First-principles data

Formula & Space group & System & experimental value & Functional & Remark & Enthalpy of formation [eV/atom] \\
\hline
Ir2Bi2SeS & P21 & - & - & DFT (r2SCAN) & - & -0.33 \\
Sc2Zn & P63/mmc & - & - & DFT (r2SCAN) & - & -0.26 \\
Sm2Ru5Ga9 & I4/mmm & - & - & DFT (r2SCAN) & - & -0.56 \\
RbPdP & C2/m & - & - & r2SCAN+rVV10 & - & -0.50 \\
Y3Co & C2/m & - & - & DFT (r2SCAN) & - & -0.05 \\
Y3Rh & Pnma & spin polarization neglected & - & DFT (r2SCAN) & - & -0.51 \\
MgAs2 & P21/m & - & - & hybrid DFT (HSE06) & doubtful: it includes the strain energy of another functional's geometry & -0.23 \\
LiCaP & Pnma & - & - & DFT (r2SCAN) & - & -1.20 \\
A15 V3Sn & - & - & formation enthalpy -66.9 kJ/mol, or -0.173 eV/atom (cubic, 298 K) & OFR2 & - & -0.09 \\
C4H15N5O5S & P-1 & - & - & r2SCAN+rVV10 & - & -0.57 \\
La4PTe2S & P2/m & - & - & hybrid DFT (HSE06) & - & -2.00 \\
molybdenum diarsenide & Cmc21 & - & - & MS1 & doubtful: it includes the strain energy of another functional's geometry & -0.24 \\